Computed values

Crystal, Space group, Method, Result
AgGa₂S₄, "P4̄2m, #111", r2SCAN, nearest neighbours (Ga–S) 2.28 Å; nearest neighbours (Ag–S) 2.50 Å
AgCu₃Zn₄, "P4/mmm, #123", r2SCAN, nearest neighbours (Cu–Zn) 2.53 Å; nearest neighbours (Ag–Zn) 2.65 Å